| compound | symmetry | case | functional | mean lattice thermal conductivity at 300 K by the Boltzmann equation in a learned potential [W/(m K)] | lattice thermal conductivity in its best direction at 300 K by the Boltzmann equation in a learned potential [W/(m K)] | lattice thermal conductivity in its worst direction at 300 K by the Boltzmann equation in a learned potential [W/(m K)] | ratio of the best direction's lattice thermal conductivity to the worst's at 300 K by the Boltzmann equation in a learned potential | mean lattice thermal conductivity with one isotope of each element at 300 K by the Boltzmann equation in a learned potential [W/(m K)] | mean width of the phonons, as a share of their frequency, at 300 K by the Boltzmann equation in a learned potential [%] |
|---|---|---|---|---|---|---|---|---|---|
| Ca₂PtO₄ | Pbam, no. 55 | temperature: 300 | Boltzmann equation in PET-MAD, on a structure that the potential relaxed and DFT didn't | 15.99 | 28.65 | 7.81 | 3.67 | 16.16 | 1.21 |